First-principles data

| Crystal | Space group | Method | 11 component of the elastic stiffness tensor in Voigt notation [GPa] | 12 component of the elastic stiffness tensor in Voigt notation [GPa] | 13 component of the elastic stiffness tensor in Voigt notation [GPa] | 22 component of the elastic stiffness tensor in Voigt notation [GPa] | 23 component of the elastic stiffness tensor in Voigt notation [GPa] | 33 component of the elastic stiffness tensor in Voigt notation [GPa] |
|---|---|---|---|---|---|---|---|---|
| GaMgBa2 | Cmcm | r2SCAN meta-GGA | 52.0 | 11.4 | 9.5 | 45.0 | 15.0 | 41.9 |